Computed values

At the r2SCAN+rVV10 level, AgPS (I-4, tetragonal) shows a volume of the unit cell (Z = 8) of 549.8 Å³.

At the r²SCAN level, Ir2In5 (P63/mmc) shows a unit cell volume of 563.4 Å³, a number of formula units Z of 4 and a volume per atom of 20.12 Å³.